* cubic ZnMo2O4 [Fd-3m]: r²SCAN+U and HSE06 frequency of the strongest IR mode 441 cm⁻¹, intensity of the strongest IR band 3070 km/mol, total intensity of the IR-active modes 4248 km/mol, highest polar LO phonon frequency 625 cm⁻¹
* monoclinic Al4TiO8 [C2/m], Al self-interstitial, in the growth that favours it most: r²SCAN with HSE06 band edges (remark: further charges may be stable) energy of formation for net charge +3 with the electron chemical potential at the VBM -8.51 eV, energy of formation for net charge +2 with the electron chemical potential at the VBM -5.88 eV
* tetragonal Rb2PdI2Br4 [I4/mmm], p-type carriers: HSE06 with spin–orbit coupling thermoelectric power at 900 K and a carrier density of 1e+18 cm⁻³ -43 μV/K, thermoelectric power at 900 K and a carrier density of 1e+19 cm⁻³ 496 μV/K, thermoelectric power at 900 K and a carrier density of 1e+20 cm⁻³ 325 μV/K, thermoelectric power at 900 K and a carrier density of 1e+21 cm⁻³ 148 μV/K
* trigonal NiVTeS3 [P3]: r²SCAN+rVV10 (remark: the magnetic order is undecided) net magnetization 0.2 μB per atom